DFT results

According to GGA-PBEsol, wurtzite SiGe (#186) has a volume of the conventional unit cell of 84.83 Å³, a number of formula units Z of 2 and a volume per atom of 21.21 Å³.
According to r²SCAN, LiGe (I41/amd) has a conventional cell volume of 376.6 Å³, a number of atoms in the cell of 24 and a volume per atom of 15.69 Å³.
According to GGA-PBEsol, KLaTiO4 (P4/nmm) has a cell volume V (Z = 2) of 195.6 Å³.
According to DFT-LDA, tetragonal K2PtBr6 (potassium bromoplatinate) (#128) has a volume of the unit cell of 474.1 Å³, a number of atoms in the cell of 18 and a volume per atom of 26.34 Å³.
According to rVV10, trigonal Mo3HfS7Te (#156) has a conventional cell volume (12 atoms) of 243.7 Å³.
At the GGA-PBEsol level, cubic Au3VTe4 (#215) shows a unit-cell volume (Z = 1) of 233.5 Å³.
At the HSE level, trigonal InGa4AlP6 (#156) shows a unit cell volume of 255.2 Å³, a number of atoms in the cell of 12 and a volume per atom of 21.27 Å³.
According to GGA-PBEsol, rhombohedral W2RuAl3 (#166) has a unit-cell volume (hexagonal axes) of 257.5 Å³ and a number of atoms in the cell of 18.
According to r²SCAN+rVV10, triclinic TcSCl3 (#1) has a volume of the unit cell of 497.6 Å³ and a number of formula units Z of 4.
At the r²SCAN level, orthorhombic Ti5Sb (#65) shows a cell volume (12 atoms) of 213.8 Å³.
According to PET-OMAD-S (machine-learned potential), R-Nb2O5 (C2/m) has a volume of the unit cell of 195.1 Å³ and a number of formula units Z of 2.
At the r²SCAN level, monoclinic SrCa(CO3)2 (#11) shows a unit cell volume of 250.6 Å³, a number of formula units Z of 2 and a volume per atom of 12.53 Å³.
According to r²SCAN+rVV10, KAsS2 (R-3) has a unit cell volume (hexagonal axes, 72 atoms) of 1974 Å³.
According to GFN1-xTB (tight binding), R8 Ge (R-3) has a unit-cell volume (hexagonal axes, 24 atoms) of 538.2 Å³.
At the PBE+U level, cubic YNi3Al4O12 (#204) shows a cell volume V of 369.6 Å³ and a number of atoms in the cell of 40.
According to GGA-PBEsol, tetragonal Ag6InSi (#123) has a cell volume V of 135.2 Å³, a number of formula units Z of 1 and a volume per atom of 16.90 Å³.